Calculated properties

PBEsol gives B3 CaTe a unit cell volume of 343.9 Å³ and a number of formula units Z of 4.

r2SCAN predicts that K2NaO8TlZn6 (P1, No. 1) has a conventional cell volume of 256.9 Å³ and a number of formula units Z of 1.

revPBE gives CHf2Sn MAX phase a volume of the conventional unit cell (8 atoms) of 142.4 Å³ and a volume per atom of 17.80 Å³.

r2SCAN predicts that TlInF3 (I4/mmm) has a volume of the unit cell of 371.6 Å³ and a number of formula units Z of 4.

MACE-MPA-0 (machine-learned potential) predicts that CdIrRuTi (Imm2, No. 44) has a unit cell volume (8 atoms) of 125.8 Å³ and a volume per atom of 15.73 Å³.

TM predicts that hexagonal B2Ti has a volume of the conventional unit cell of 25.32 Å³ and a number of atoms in the cell of 3.

LDA gives GaTi3 (Pm-3n, No. 223) a volume of the conventional unit cell of 121.0 Å³ and a number of formula units Z of 2.

OFR2 predicts that VNb3 (Fm-3m) has a unit cell volume of 265.2 Å³, a number of formula units Z of 4 and a volume per atom of 16.58 Å³.